r²SCAN+U+rVV10 predicts that InCrF4 (space group C2/m) has a Curie–Weiss temperature of 23 K.

r2SCAN predicts that GdBiO4 (space group P21/c) has a shear modulus μ of 58.5 GPa, a modulus of elasticity in tension of 152 GPa, a ν of 0.30, a ρ of 8.64 g cm⁻³, a bulk modulus B of 125 GPa and a universal anisotropy of 0.78.

r²SCAN+rVV10 predicts that BaSr3Zr4Se12 (space group Pm) has a conduction-band density-of-states effective mass of 0.77 m0, an electron effective density of states (Nc) at 300 K of 1.7e+19 cm^-3, an energy difference between the first and second conduction bands of 0.04 eV, an effective mass of holes of 0.50 m0, a m_h* (DOS) of 0.56 m0 and a N_v at 300 K of 1e+19 cm^-3.

r2SCAN predicts that AuP2 (space group Cmmm) has a DOS at E_F with SOC of 0.40 per eV per atom.